DFT results

1. full-Heusler Co₂VGa: PBE conventional cell volume 191.4 Å³, number of formula units Z 4, volume per atom 11.96 Å³